First-principles data

crystal, space group, functional, calculated smallest direct gap [eV]
Cs1 Nb1 S2, P-6m2, HSE03, 1.189